{"formula": "Ca3SnF2", "sg": "Cmcm", "case": "+0.8% biaxial strain in the (001) plane", "xc": "WC", "volume per atom [A^3/atom]": 22.7}
{"formula": "Ti3C2Cl2/single-layer ZrNCl contact", "xc": "r2SCAN+rVV10 with HSE06 band edges", "remark": "this method failed a lab check: a barrier's change between two contacts, against spectra", "n-type barrier height [eV]": 0.274, "p-type barrier height [eV]": 2.61}
{"formula": "Ti2Ta4W", "sg": "P-1", "xc": "r2SCAN", "average Bader charge of Ti [e]": 0.97, "average Bader charge of Ta [e]": -0.23, "average Bader charge of W [e]": -1.02}
{"formula": "Sr2InTaO6", "sg": "#14", "case": "at a temperature of 300 K", "xc": "r2SCAN", "50% thermal conductivity accumulation frequency at 100 nm grain size [cm-1]": 75, "90% thermal conductivity accumulation frequency at 100 nm grain size [cm-1]": 326}
{"formula": "La2Be2GeO7", "sg": "#113", "case": "hole transport", "xc": "HSE06+SOC", "peak relaxation-time-normalized power factor at 300 K [×10¹⁰ W/(m K² s)]": 5.5, "peak relaxation-time-normalized power factor at 600 K [×10¹⁰ W/(m K² s)]": 9.2, "peak relaxation-time-normalized power factor at 900 K [×10¹⁰ W/(m K² s)]": 10}
{"formula": "CdGa4As4Se", "sg": "#160", "case": "point defect Se_As, 3a site, fractional coordinates 0, 0, 0.05, growth limit where the defect forms most readily", "xc": "r2SCAN with HSE06 band edges", "E_f(q = +1, EF = E_VBM) [eV]": -0.58, "E_f(q = 0, EF = E_VBM) [eV]": 0.53}
{"formula": "CoAuS2", "sg": "#194", "xc": "HSE06+SOC", "thermoelectric power of the undoped crystal parallel to the a axis at 600 K [μV/K]": -111, "thermoelectric power of the undoped crystal parallel to the a axis at 900 K [μV/K]": -78}
{"formula": "bismuth tantalate (BiTaO4)", "sg": "#88", "case": "hole transport", "xc": "r2SCAN+SOC", "Seebeck coefficient (1e+18 cm⁻³ doping, 300 K) [μV/K]": 678, "Seebeck coefficient (1e+19 cm⁻³ doping, 300 K) [μV/K]": 480, "Seebeck coefficient (1e+20 cm⁻³ doping, 300 K) [μV/K]": 283, "Seebeck coefficient (1e+21 cm⁻³ doping, 300 K) [μV/K]": 102}
{"formula": "TlSb4F13", "sg": "#82", "xc": "r2SCAN", "C11 [GPa]": 32.0, "C12 [GPa]": 12.3, "C13 [GPa]": 16.5, "C33 [GPa]": 49.6, "C44 [GPa]": 10.4, "C66 [GPa]": 7.8}
{"formula": "BaCaGa4", "sg": "#71", "xc": "r2SCAN", "unsigned quadrupole coupling constant (QCC) of Ca [MHz]": 0.273, "highest-frequency Ca NQR line [MHz]": 0.058, "gallium electric field gradient (Vzz) [×10²¹ V/m²]": 4.59, "electric field gradient asymmetry η at the gallium nucleus": 0.17, "unsigned quadrupole coupling constant (QCC) of Ga [MHz]": 19.0, "highest-frequency Ga NQR line [MHz]": 9.54}
{"formula": "VCrN", "sg": "#162", "case": "superlattice with 2/2 periodicity", "xc": "r2SCAN", "D(E) averaged from about 0.4 eV below to about 0.4 eV above EF [states/eV per atom]": 0.875}
{"formula": "lutetium tantalate (LuTaO4)", "sg": "#88", "xc": "r2SCAN", "ωLO,max [cm-1]": 807}